DFT results

Calculations on SrCo3Si7 [R-3c] with DFT (r2SCAN) yield an avg. Im ε_inter for λ from 800 to 2500 nm of 19.
Calculations on the BaSnO3/Sr0.5Pb0.5SnO3 heterojunction grown on Sr0.5Pb0.5SnO3(001) with a dielectric-dependent hybrid + spin-orbit coupling yield a band offset VBM(first layer) − VBM(second layer) of -0.992 eV, a calculated Eg(first layer) of 3.394 eV and a calculated Eg(second layer) of 3.290 eV.
Calculations on RhCuAl4 [P4/mcc] with hybrid DFT (HSE06) yield a lowest zone-center optical phonon frequency (negative if imaginary) of 84.11 1/cm.
Calculations on Pm-3m RuAl(110) on Pca21 ZrO2(110) with r²SCAN+rVV10 (remark: this method failed a lab check: work of separation) yield an ideal work of separation of 1.95 J m⁻².
Calculations on B4O5F2 [C2/m] with r²SCAN+rVV10 (remark: elastically unstable) yield a 11 component of the elastic stiffness tensor in Voigt notation of 17.6 GPa, a 12 component of the elastic stiffness tensor in Voigt notation of -1.3 GPa, a 13 component of the elastic stiffness tensor in Voigt notation of 17.8 GPa, a 22 component of the elastic stiffness tensor in Voigt notation of 504 GPa, a 23 component of the elastic stiffness tensor in Voigt notation of 11.3 GPa and a 33 component of the elastic stiffness tensor in Voigt notation of 24.4 GPa.
Calculations on Y3AlO6 [Cmc21] with DFT (r2SCAN) (remark: without LO-TO splitting) yield a maximum zone-center phonon frequency (no LO-TO splitting) of 757 1/cm.
Calculations on ThSi2-type YSi2 [I41/amd] (+1.5% uniaxial strain along [100]) with DFT-PBEsol (remark: without LO-TO splitting) yield a maximum zone-center phonon frequency (no LO-TO splitting) of 441 1/cm.
Calculations on the (0 1 0) surface plane of clinopyroxene ZnSiO3 with r²SCAN+rVV10 yield a valence band maximum below the vacuum level of 7.4 eV.
With r²SCAN+SOC, we obtain for Sr5CaAg4Hg2 [C2/m] a calculated band gap Eg of 0.0 eV.
Calculations on HfZr5In2 [Pbam] with DFT (r2SCAN) yield an In 5p orbital occupancy per atom of 2.5 and a band center ε_5p − EF of occupied In states of -2.40 eV.
With r²SCAN+rVV10, we obtain for hexagonal Ti2AlN (0001) deposited on rhombohedral NaNO3 (0001) (remark: this method failed a lab check: work of separation) an ideal work of separation of 6.95 J m⁻².
Calculations on C26H37ClO6SSi [P1] with hybrid DFT (HSE06) yield a calculated smallest direct gap of 3.76 eV and a calculated Eg (with SOC) of 3.72 eV.
Calculations on LaFe2Si2 [I4/mmm] with DFT (r2SCAN) yield a Vzz(Si) of 3.47 ×10²¹ V/m² and a η of the EFG at Si of 0.18.
With DFT (r2SCAN), we obtain for Sc3Zr3MnAs2 [P-62m] an avg. Im ε_inter for λ from 800 to 2500 nm of 38.
With r²SCAN+U, we obtain for Ba3MnPu2O9 [P321] an energy above hull (E_hull) of 56 meV/atom and a crystal density of 7.84 g cm⁻³.
With r²SCAN shifted to the HSE06 gap, we obtain for CsRbGa2As2O7 [Imm2] a direct-transition absorption onset at α = 1 × 10⁴ cm⁻¹ of 5.10 eV, a calculated E_onset − Eg of 0.15 eV, a direct-transition absorption onset at α = 10 × 10⁴ cm⁻¹ of 5.60 eV, a direct-transition absorption coefficient α(589 nm) of 0.00 per μm and a maximum theoretical PV efficiency for a 0.5-micrometer-thick absorber (direct absorption only) of 0.0 %.
With r²SCAN shifted to the HSE06 gap, we obtain for AgCrTeO6 [Cc] a calculated E_onset − Eg of 0.04 eV, a direct-transition absorption onset at α = 10 × 10⁴ cm⁻¹ of 1.91 eV, a direct-transition absorption coefficient α(589 nm) of 47 per μm and a maximum theoretical PV efficiency for a 0.5-micrometer-thick absorber (direct absorption only) of 24.9 %.
With DFT (r2SCAN), we obtain for Sc2Cu6Ge [C2/m] (uniaxial [100] strain of +3%, laterally clamped) a density of states within about 0.2 eV of the Fermi energy of 0.513 states/eV per atom and a σ (uniaxial, tension positive) of 5.720 GPa.
With AM05, we obtain for Hf2Ti2O [P4/mmm] a density of states within about 0.2 eV of the Fermi energy of 0.842 states/eV per atom.
Calculations on FrEuO2 [P63/mmc] with DFT (r2SCAN) yield a magnetic polarization J of 0.87 T.
Calculations on Ti2FeAl2 [I41/amd] with DFT (r2SCAN) yield an average Fe spin magnetic moment within the atomic sphere of 0.57 Bohr magnetons.
Calculations on hexagonal Zr5Si3 (0001) deposited on rhombohedral TlBiS2 (0001) with r²SCAN+rVV10 (remark: this method failed a lab check: work of separation) yield an ideal work of separation of 1.94 J m⁻².
With PBE+D3, we obtain for NaCeP2Se6 [P21/c] a Ce spin moment of 0.98 Bohr magnetons.
With hybrid DFT (HSE06), we obtain for the (10-10) surface plane of Ni2In-type BaH2 (terminated by half a plane of H over BaH, from the bulk band edges) a valence band maximum below the vacuum level of 4.3 eV.
With HSE06 + spin-orbit coupling, we obtain for LaAsTe [Pnma] an intrinsic Seebeck coefficient along the a axis at 600 K of 46 μV K⁻¹, an intrinsic Seebeck coefficient along the a axis at 900 K of 56 μV K⁻¹, a Seebeck coefficient Sb of the undoped material at 300 K of -136 μV K⁻¹, a Seebeck coefficient Sb of the undoped material at 600 K of -56 μV K⁻¹ and a Seebeck coefficient Sb of the undoped material at 900 K of -36 μV K⁻¹.
With r²SCAN+rVV10 and r²SCAN, we obtain for Mg2AuInSe4 [I-42m] a dominant Raman mode frequency of 165 1/cm, a strongest Raman peak area as % of total spectral area of 30, a Raman scattering efficiency S of the strongest mode of 2600 ×10⁻⁹ per cm per sr, a Raman efficiency summed over all modes of 8800 ×10⁻⁹ per cm per sr and an average ion-clamped dielectric constant of 6.63.
With DFT (r2SCAN), we obtain for V2OsB2 [Pmmn] a crystal density of 10.44 g cm⁻³, an energy relative to the most stable decomposition products of 36 meV/atom, an E_coh per atom of 6.63 eV atom⁻¹ and a N(EF) of 0.51 per eV per atom.
Calculations on RbBiGeS4 [P21/c] with HSE06, corrected for spin-orbit coupling yield a heat of formation of -0.7 eV atom⁻¹.
Calculations on Ru on Hf's site in amorphous HfO2 with hybrid DFT (HSE06) (remark: this method missed its lab check; a learned potential made the glass) yield a site-to-site standard deviation of the vertical transition level (+1 → 0) relative to the valence band maximum of 0.24 eV, a site-to-site standard deviation of the vertical transition level (0 → +1) relative to the valence band maximum of 0.19 eV, a site-to-site standard deviation of the vertical transition level (0 → -1) relative to the valence band maximum of 0.17 eV, a site-to-site standard deviation of the vertical transition level (-1 → 0) relative to the valence band maximum of 0.25 eV and a site-to-site standard deviation of the vertical transition level (-1 → -2) relative to the valence band maximum of 0.18 eV.
With DFT-PBEsol, we obtain for V4WIn3 [P4/mmm] a V/N of 16 Å³ per atom.
Calculations on LiCr5Se8 [Cm] with DFT (r2SCAN) yield an electron DOS effective mass of 2.8 m_0, an effective conduction band density of states (300 K) of 1.2e+20 cm⁻³, an energy of the next same-spin conduction band above the lowest conduction band of 0.09 eV, a spin splitting between the conduction band edges of 0.59 eV, an effective mass (holes) of 2.9 m_0 and a hole density-of-states effective mass of 4.4 m_0.
Calculations on Na2Sr2Zn [I4/mmm] with DFT (r2SCAN) yield a Vzz(Na) of -0.17 ×10²¹ V/m², a η of the EFG at Na of 0.00, a Na quadrupolar coupling constant CQ (absolute value) of 0.420 MHz, a maximum sodium nuclear quadrupole resonance (NQR) frequency of 0.210 MHz, a Vzz(Sr) of 1.71 ×10²¹ V/m² and a η of the EFG at Sr of 0.00.